Calculated properties

compound & symmetry & system & theory & remark & result \\
\hline
trigonal SrZn$_2$P$_2$(10$\bar{1}$1) on a cubic MgS(100) substrate & - & - & r²SCAN+rVV10 & - & work of separation 0.410 J/m²; shortest distance across 2.91 Å; interface dipole -0.00901 eV \\
monoclinic MgHg$_8$Cd$_7$O$_{16}$ & C2/m & (20$\bar{1}$)-oriented surface & r2SCAN & - & surface energy 0.44 J/m² \\
orthorhombic Ta$_2$CoB$_2$ & Immm & - & r2SCAN & - & volume 10.9 Å³ per atom \\
tetragonal MgRh$_4$Zn$_2$Si & P4/mmm & - & r2SCAN & - & unscreened plasma energy of free electrons 5.72 eV; least unscreened plasma energy over polarisations 5.48 eV; lowest plasmon 19.45 eV; sunlight absorbed by an opaque piece 42 %; daylight through a 10 nm film 25 %; width of hyperbolic range 0.00 eV \\
trigonal arsenic telluride & P$\bar{3}$1c & - & r²SCAN+rVV10 & - & exfoliation energy 17.1 meV/Å² \\
monoclinic yttrium(III) telluride & C2/m & - & r²SCAN+rVV10 & - & mean phonon frequency (Y) 131 cm-1; mean phonon frequency (Te) 100 cm-1 \\
orthorhombic Ti$_3$C & Immm & - & r2SCAN & - & density 4.42 g/cm³; energy above competing phases 80 meV/atom; cohesive energy 5.90 eV/atom; states at Fermi level 0.90 per eV per atom \\
monoclinic Hf$_4$FeCuP$_2$ & Pm & - & r2SCAN & metallic, and in good metals electrons carry most of the heat & bulk over shear modulus 1.68; longitudinal sound speed 5.01 km/s; transverse sound speed 2.89 km/s; mean sound speed 3.21 km/s; Debye temperature 376 K; minimum lattice thermal conductivity 0.93 W/(m K) \\
monoclinic Tb$_2$Cu(SO$_4$)$_2$(OH)$_4$ & P2$_1$/c & - & r²SCAN+U & - & formation energy -2.07 eV per atom \\
MgZnGeO4 & Imma & - & PET-OMat-S+D3(BJ) (machine-learned potential) & - & lowest optical phonon at the zone centre (negative if imaginary) 139.5 cm⁻¹; mean lattice thermal conductivity at 300 K 16.07 W/(m K); mean lattice thermal conductivity at 300 K with a single isotope of each element 16.58 W/(m K) \\
K2CdZnF6 & Fm-3m & - & r2SCAN & - & distance to the next valence band 0.00 eV \\
orthorhombic Li$_2$TaNbO$_6$ & Amm2 & - & revPBE0+SOC & - & calculated band gap 5.86 eV \\